Computed values

With r2SCAN+rVV10, we obtain for KEuPSe4 [P2_1/m, #11] a shear modulus of 9.3 GPa, a Young's modulus of 24.3 GPa, a Poisson ratio of 0.31, a density of 4.49 g/cm³, a hydrostatic bulk modulus of 20.8 GPa and a universal anisotropy index of 3.6.